Calculated properties

[r²SCAN+rVV10] orthorhombic SSeSi (No. 46), calculated at 300 K: third-order anharmonic force in classically sampled thermal configurations as a percent of the harmonic force = 16, percent of heat-carrying phonon scattering due to four-phonon processes = 25, coherence contribution to lattice thermal conductivity in percent = 2
[r²SCAN] tetragonal lithium oxide (No. 136), calculated at 300 K: third-order anharmonic force in classically sampled thermal configurations as a percent of the harmonic force = 20, percent of heat-carrying phonon scattering due to four-phonon processes = 6, coherence contribution to lattice thermal conductivity in percent = 3
[r²SCAN+rVV10] orthorhombic barium bromoiodide (No. 62), calculated at 300 K: third-order anharmonic force in classically sampled thermal configurations as a percent of the harmonic force = 22, percent of heat-carrying phonon scattering due to four-phonon processes = 12, coherence contribution to lattice thermal conductivity in percent = 11
[r²SCAN] triclinic Bi4O11Ru2 (No. 2), calculated at 300 K: third-order anharmonic force in classically sampled thermal configurations as a percent of the harmonic force = 15, percent of heat-carrying phonon scattering due to four-phonon processes = 10, coherence contribution to lattice thermal conductivity in percent = 35
[r²SCAN] tetragonal ordered Cd0.5Zn0.5S (No. 115), calculated at 300 K: third-order anharmonic force in classically sampled thermal configurations as a percent of the harmonic force = 21, percent of heat-carrying phonon scattering due to four-phonon processes = 23, coherence contribution to lattice thermal conductivity in percent = 0.00
[r²SCAN] rhombohedral Cr3GaSe8Zn2 (No. 166), calculated at 600 K: third-order anharmonic force in classically sampled thermal configurations as a percent of the harmonic force = 24, percent of heat-carrying phonon scattering due to four-phonon processes = 10, coherence contribution to lattice thermal conductivity in percent = 7
[r²SCAN] orthorhombic CaO6SnTi2 (No. 38), calculated at 300 K: third-order anharmonic force in classically sampled thermal configurations as a percent of the harmonic force = 15, percent of heat-carrying phonon scattering due to four-phonon processes = 5, coherence contribution to lattice thermal conductivity in percent = 9
[r²SCAN] olivine-type GeNaO4Sm, calculated at 300 K: third-order anharmonic force in classically sampled thermal configurations as a percent of the harmonic force = 16, percent of heat-carrying phonon scattering due to four-phonon processes = 5, coherence contribution to lattice thermal conductivity in percent = 8